Compound, Symmetry, System, observed, Method, Remark, Result
Mo2W3Nb2, "R-3m, No. 166", "(10-17) facet, top layer Mo2W3Nb2, then Mo2W3Nb2", -, r2SCAN, -, change in distance of the outermost Nb atoms from the slab midplane on relaxation 0.04 Å; change in distance of the outermost W atoms from the slab midplane on relaxation -0.12 Å; change in distance of the outermost Mo atoms from the slab midplane on relaxation -0.07 Å
Zn7CdO8, "P3m1, No. 156", -, -, r2SCAN, -, ΔH_f -1.58 eV per atom
RbAsF6, "R-3, No. 148", -, -, r2SCAN, -, avg. Bader vol. (Rb) 25.4 Å^3; avg. Bader vol. (As) 5.0 Å^3; avg. Bader vol. (F) 15.0 Å^3
Ba3PdAs4, Immm, -, -, r2SCAN+rVV10, -, optical reflectivity R at 450 nm 39 %; optical reflectivity R at 550 nm 35 %; optical reflectivity R at 633 nm 36 %; optical reflectivity R at 650 nm 36 %
NbSe2Br2 in bilayer form, -, -, -, r2SCAN+rVV10, -, out-of-plane interlayer stiffness 42.3 GPa/nm; in-plane interlayer spring constant per unit area (k_∥) 11.7 GPa/nm; interlayer gap d_gap (nucleus to nucleus) 2.33 Å
Zn2Sn2SbP3, C2, -, -, r2SCAN+rVV10 and r2SCAN, signs depend on the cell's orientation, piezoelectric modulus d14 0.1 pC/N; piezoelectric modulus d16 -0.6 pC/N; piezoelectric modulus d21 -0.5 pC/N; piezoelectric modulus d22 0.3 pC/N; piezoelectric modulus d23 -0.1 pC/N; piezoelectric modulus d25 1.1 pC/N
bilayer with SnSe on top of BiBrTe, -, -, -, r2SCAN+rVV10 with HSE06 band edges, "unreliable, as it has next to no gap; this method failed a lab check: barrier for holes", band offset VBM(BiBrTe) − VBM(SnSe) -1.204 eV
Co6Ta6Si, "Cm, No. 8", -, -, r2SCAN, -, ρ 13.82 g/cc; decomposition energy ΔE_d (compound minus competing phases) 67 meV per atom; cohesive energy 6.46 eV per atom; density of states at the Fermi energy 0.83 per eV per atom
GaAs, -, substitutional Zn on the Ga site paired with a vacant As site, -, r2SCAN, the host may rearrange around Zn_Ga–v_As(-2), (−2/0) transition level above the valence band 0.87 eV
BeZnS2, "P3m1, No. 156", -, -, r2SCAN, -, root-mean-square displacement of Zn along one axis at 0 K 0.045 Å; root-mean-square displacement of Be along one axis at 0 K 0.070 Å; root-mean-square displacement of S along one axis at 0 K 0.048 Å
C10H12N2O5, "P21, No. 4", -, -, r2SCAN+rVV10, -, avg. Bader vol. (C) 7.4 Å^3; avg. Bader vol. (H) 5.5 Å^3; avg. Bader vol. (O) 15.3 Å^3; avg. Bader vol. (N) 13.6 Å^3
Bi4O4Se3, "Amm2, No. 38", -, -, r2SCAN, -, ΔH_f -0.90 eV per atom
ZrHfO4, "I-4m2, No. 119", -, -, r2SCAN, -, lowest zone-center optical phonon frequency (negative if imaginary) 133.1 cm-1
TaVGeC, P-6m2, -, -, r2SCAN, -, shortest V–C bond length 2.07 Å; shortest Ta–C bond length 2.18 Å; shortest V–Ge bond length 2.60 Å; shortest Ta–Ge bond length 2.72 Å
Pt2Pd3Fe3, "Cmmm, No. 65", -, -, r2SCAN, -, Fermi-level DOS projected onto Fe 3d orbitals (per eV per Fe atom) 0.63; Fermi-level DOS projected onto Pd 4d orbitals (per eV per Pd atom) 0.27; Fermi-level DOS projected onto Pt 5d orbitals (per eV per Pt atom) 0.25
Fe0.56Co0.25Zr0.05B0.14 amorphous alloy, -, -, -, r2SCAN, a learned potential made the glass; this method failed its lab check, lattice thermal conductivity at 300 K 0.87 W/m·K
ZrGe, "Fm-3m, No. 225", -, -, r2SCAN-L, -, DOS within ~0.2 eV of E_F 0.232 states/eV per atom; average Fermi velocity 4.813 10⁵ m/s
AgTlCsCl4, "Cmcm, No. 63", -, -, r2SCAN+rVV10, -, λ at the reflectance dip 560 nm; reflectivity at the dip wavelength 4 %
rock-salt BaTe, "Fm-3m, No. 225", -, -, r2SCAN, -, "κ_L along the highest-κ direction at 300 K (r2SCAN, BTE) 8.36 W/m·K"
Ba6Sb3P, "P21/c, No. 14", -, -, r2SCAN+rVV10, -, B_0 26 GPa
TiS2, P63mc, -, "TiS2 (C6 (CdI2 type), P-3m1): optical gap 0.7 eV (298 K, near-stoichiometric, slightly Ti-rich)", vdW-DF3-opt2, -, computed E_g 0.00 eV
fcc Al(111) contact to rhombohedral RbLaO2(0001), -, -, -, r2SCAN+rVV10 with HSE06 band edges, this method failed a lab check: a barrier's change between two metals on one substrate, n-type Schottky barrier height 4.04 eV; p-type Schottky barrier height 0.703 eV
La3CuSiS7, P63, Mg on La's site, -, HSE06, further charges may be stable, (−1/+1) transition level above the valence band 0.50 eV; (−1/+1) transition level below the conduction band 2.17 eV
C10H10Cu3N4O12, "P21/c, No. 14", -, -, r2SCAN+rVV10, -, E_hull 156 meV per atom; cohesive energy 4.93 eV per atom; ρ 2.67 g/cc
Zr6Ga2Al, -, "(10-10) film, about 13 Å thick (on the ordered crystal's own axes), with In for the outermost Ga", -, HSE06, -, computed E_g 0.00 eV
PdFeBr6, "C2/m, No. 12", -, -, r2SCAN+U+rVV10, -, mean atomic volume 26.1 A^3/atom
alpha-hexacelsian (Al2BaSi2O8), -, "(10-10) facet, top layer a half layer of BaO2, then AlSiO", -, r2SCAN, -, change in distance of the outermost Ba atoms from the slab midplane on relaxation 0.14 Å
hexagonal SrAg5(0001)/hexagonal WSe2(0001), -, -, -, r2SCAN+rVV10, -, minimum interfacial distance 2.83 Å; interfacial dipole shift 0.10 eV
NbZrO4F, "P2221, No. 17", p-type carriers, -, r2SCAN + spin-orbit coupling, -, Seebeck coefficient at 300 K and a carrier concentration of 1e+18 cm⁻³ 636 μV K⁻¹; Seebeck coefficient at 300 K and a carrier concentration of 1e+19 cm⁻³ 439 μV K⁻¹; Seebeck coefficient at 300 K and a carrier concentration of 1e+20 cm⁻³ 250 μV K⁻¹; Seebeck coefficient at 300 K and a carrier concentration of 1e+21 cm⁻³ 109 μV K⁻¹
SnMgAg2Te4, "I-4, No. 82", -, -, r2SCAN + spin-orbit coupling, "The undoped crystal's own electrons and holes change the coefficient by 10 μV/K or more up to 10¹⁸ per cm³ at 600 K and up to 10¹⁹ at 900 K, and the second set's often at heavier doping and lower temperature too. Those values, of which some even have their sign reversed, hang on the gap, and on giving electrons and holes the same relaxation time. r2SCAN usually makes a gap too narrow. HSE06 gives these bands a gap of 0.89 eV", Seebeck coefficient α at 300 K without doping -509 μV K⁻¹; Seebeck coefficient α at 600 K without doping -216 μV K⁻¹; Seebeck coefficient α at 900 K without doping -109 μV K⁻¹
AlGa3P2N2, "Amm2, No. 38", -, -, HSE06, -, computed E_g (direct) 0.427 eV
CaFe2SiC, Cmcm, -, -, r2SCAN, -, shortest Fe–C bond length 1.79 Å; shortest Fe–Si bond length 2.39 Å; shortest Ca–C bond length 2.58 Å